compound & space group & system & method & minimum direct G0W0 band gap (HSE06 starting point) [eV] & minimum direct gap minus fundamental gap (G0W0 on HSE06) [eV] \\
\hline
Rb3SeS2 & P-62m & - & G0W0@HSE06 & 3.96 & 0.24 \\
AgO & P21/c & start: HSE06 & G0W0@HSE06 & 1.24 & 0.26 \\
Sc2Pt2BiSb & F-43m & start: HSE06 & G0W0@HSE06 & 0.34 & 0.00 \\